First-principles data

ordered Mg0.5Zn0.5Se (Pmn2_1), Li_Mg defect, in the growth limit that most favours this defect
functional: r²SCAN+rVV10 with HSE06 band edges
remark: further charges may be stable
formation energy in the 0 charge state with the Fermi level at the valence band maximum: 1.04 eV
formation energy in the -1 charge state with the Fermi level at the valence band maximum: 1.57 eV

zincblende beryllium monosulfide (F-43m)
functional: r2SCAN
index of refraction (n): 2.222

MoSiB4 (Immm)
functional: HSE06
E_f: 0.12 eV atom⁻¹

TaCu5Au4 (P4/mmm)
functional: r2SCAN
density of electronic states at ε_F: 0.36 per eV per atom

half-Heusler MgCuSb (F-43m)
functional: r2SCAN
frequency of the lowest Γ-point optical mode (negative values denote imaginary frequencies): 165.7 cm^-1

AlV4S8 (F-43m)
functional: HSE06+D3
calculated direct band gap: 1.53 eV

La2ZrO2 (I4/mmm)
functional: r2SCAN
E_f: -1.95 eV atom⁻¹

Ba2RhSn6 (P-3m1)
functional: r2SCAN
ρλ figure of merit along the worst transport axis: 28.1 ×10⁻¹⁶ Ω m²